DFT results

When HfVPd6 (#123) is calculated with r2SCAN, the avg. Bader charge (Hf) is 1.84 e, the avg. Bader charge (V) is 1.26 e and the avg. Bader charge (Pd) is -0.52 e.
We ran r2SCAN on LaNi2Al (R-3m) (remark: metallic, and in good metals electrons carry most of the heat) and found that its K/G is 2.77, its longitudinal speed of sound is 4.51 km/s, its shear wave velocity is 2.23 km/s, its Debye-averaged speed of sound is 2.50 km/s, its T<sub>D</sub> is 282 K and its minimum lattice thermal conductivity κ<sub>min</sub> is 0.71 W m-1 K-1.
When monoclinic La<sub>4</sub>Ti<sub>9</sub>Si<sub>4</sub>O<sub>30</sub> (C2/m, #12) is calculated with r²SCAN+U, the magnetisation μ<sub>0M</sub> is 0.084 T and the degree of spin polarisation at the Fermi energy is 100 %.
When orthorhombic La<sub>4</sub>PtAu<sub>3</sub> (Pmm2, #25) is calculated with r2SCAN, the shortest La–Pt bond length is 3.02 Å, the shortest Au–Au bond length is 3.11 Å and the shortest La–Au bond length is 3.13 Å.
When monoclinic RbPuBr<sub>5</sub> (C2/c, #15) is calculated with r²SCAN+rVV10, the VB1–VB2 splitting in the spin channel of the VBM is 0.00 eV.
We ran r²SCAN+rVV10 with HSE06 band edges on aluminum replacing magnesium (Al<sub>Mg</sub>) in trigonal Na<sub>14</sub>Mg<sub>2</sub>Te<sub>9</sub> (P-3, #147) (remark: further charges may be stable) and found that its number of unpaired electrons per defect of charge +1 is 0.00 and its number of unpaired electrons per defect of charge 0 is 1.
We ran HSE06 on RbLiFe2Br8 (C2/m) and found that its computed E<sub>g</sub> is 2.86 eV.
When tetragonal Ca<sub>2</sub>Pt<sub>4</sub>InSb<sub>3</sub> (P-4m2, #115) is calculated with r2SCAN, the σ<sub>abs</sub>/V for a small spherical nanoparticle in water at λ = 400–700 nm is 25 μm²/μm³ and the σ<sub>abs</sub>/V for a small spherical nanoparticle in water at λ = 700–1350 nm is 7.6 μm²/μm³.
When a palladium interstitial (Pd<sub>i</sub>) in 3C-carborundum (growth conditions giving the lowest defect formation energy) is calculated with r²SCAN with HSE06 band edges (remark: further charges may be stable), the energy of formation for net charge +4 with the electron chemical potential at the VBM is 8.04 eV, the energy of formation for net charge +3 with the electron chemical potential at the VBM is 7.68 eV, the energy of formation for net charge +2 with the electron chemical potential at the VBM is 7.05 eV, the energy of formation for net charge +1 with the electron chemical potential at the VBM is 7.40 eV and the energy of formation for net charge 0 with the electron chemical potential at the VBM is 8.53 eV.
We ran r2SCAN on monoclinic CuAlTeS (Cc, #9) (at a temperature of 600 K) and found that its lattice heat conductivity is 3.1 W m-1 K-1, its lattice thermal conductivity without isotope scattering is 3.2 W m-1 K-1, its κ<sub>ph</sub> with boundary scattering for 100 nm grains is 1.7 W m-1 K-1, its lattice heat diffusivity is 1.7 mm²/s, its isochoric volumetric heat capacity is 1.80 MJ/(m³ K) and its heat-capacity-weighted anharmonic linewidth (% of frequency) is 5.7.
When monoclinic La<sub>2</sub>AuGe<sub>3</sub> (C2/m, #12) is calculated with r2SCAN, the mean atoms-in-molecules (AIM) basin volume for La is 23.0 Å^3, the mean atoms-in-molecules (AIM) basin volume for Au is 27.5 Å^3 and the mean atoms-in-molecules (AIM) basin volume for Ge is 23.3 Å^3.
When orthorhombic HgZnSeTe (Pmm2, #25) (at the lattice parameters of CdZnSeTe) is calculated with SevenNet-l3i5 (machine-learned potential), the modulus of rigidity (Hill average) is 14.72 GPa, the E<sub>VRH</sub> is 39.79 GPa, the Poisson's ratio (Hill) is 0.351, the longitudinal wave speed c<sub>L</sub> in a polycrystal is 3.112 km/s, the polycrystalline transverse sound velocity is 1.490 km/s and the elastic Debye temperature θ<sub>D</sub> is 161.3 K.
We ran HSE06 on antisite copper on the lanthanum sublattice (Cu<sub>La</sub>) in hexagonal La<sub>3</sub>CuGeS<sub>7</sub> (P6<sub>3</sub>, #173) (remark: further charges may be stable) and found that its transition level ε(-1/-2) measured from the VBM is 1.04 eV and its transition level ε(-1/-2) measured down from the CBM is 1.66 eV.
We ran r2SCAN on tetragonal CaLa<sub>2</sub>Zn<sub>2</sub> (P4/mbm, #127) and found that its elastic constant C<sub>11</sub> is 58.8 GPa, its elastic constant C<sub>12</sub> is 32.2 GPa, its elastic constant C<sub>13</sub> is 28.3 GPa, its elastic constant C<sub>33</sub> is 45.7 GPa, its elastic constant C<sub>44</sub> is 18.5 GPa and its elastic constant C<sub>66</sub> is 17.1 GPa.
We ran r²SCAN+U on CrAmTeO6 (#163) and found that its hull distance is 0.0 meV/atom, its crystallographic density D<sub>x</sub> is 7.38 g/cm^3 and its formation energy per atom including spin-orbit coupling is -2.224 eV per atom.
When monoclinic MgAu<sub>5</sub>Ag<sub>2</sub> (C2/m, #12) is calculated with HSEsol, the average DOS within approximately ±0.4 eV of the Fermi level is 0.233 states/eV per atom.
When monoclinic CsMgVBr<sub>6</sub> (C2, #5) is calculated with r²SCAN+U+rVV10, the avg. Bader charge (Cs) is 0.88 e, the avg. Bader charge (Mg) is 1.71 e, the avg. Bader charge (V) is 1.65 e and the avg. Bader charge (Br) is -0.71 e.
We ran r2SCAN on tetragonal SrPt<sub>3</sub>As (I4mm, #107) and found that its density of electronic states at ε<sub>F</sub> is 0.69 per eV per atom.
When tetragonal Ba<sub>2</sub>NbS<sub>2</sub>Se<sub>2</sub> (I4/mmm, #139) is calculated with TPSS, the average DOS within approximately ±0.2 eV of the Fermi level is 0.549 states/eV per atom.
When tetragonal Fe<sub>6</sub>AlGe (P4/mmm, #123) is calculated with r2SCAN, the weighted surface energy of the Wulff shape is 2.02 J m-2, the proportion of the equilibrium particle surface occupied by the dominant facet type is 47 %, the equilibrium morphology flatness is 1.04, the sphericity of the Wulff shape is 0.95 and the energy of formation of a 5 nm nanocrystal is 0.093 eV per atom.
We ran PET-MAD-S 1.6+D3(BJ) (machine-learned potential) on monoclinic SrN<sub>3</sub>Br (P2<sub>1</sub>/m, #11) and found that its frequency of the lowest Γ-point optical mode (negative values denote imaginary frequencies) is 80.15 1/cm.
When hexagonal MgSn<sub>5</sub> (P-62m, #189) (uniaxial strain ∥ [0001]: +2.25%, transverse dimensions constant) is calculated with PET-MAD-S 1.6 (machine-learned potential), the frequency of the lowest Γ-point optical mode (negative values denote imaginary frequencies) is -34.86 1/cm.
We ran r²SCAN with HSE06 band edges on chlorine replacing oxygen (Cl<sub>O</sub>) in trigonal Ba<sub>5</sub>Pt<sub>2</sub>O<sub>9</sub> (P321, #150) (6g site at (0.18, 0.49, 0.03)) and found that its transition level ε(+1/0) measured from the VBM is 1.61 eV, its transition level ε(+1/0) measured down from the CBM is 2.06 eV, its transition level ε(0/-1) measured from the VBM is 1.90 eV and its transition level ε(0/-1) measured down from the CBM is 1.78 eV.
When trigonal Ti<sub>6</sub>Bi<sub>2</sub>N (P-3m1, #164) is calculated with r2SCAN, the interband ε<sub>2</sub> averaged over 800–2500 nm is 42.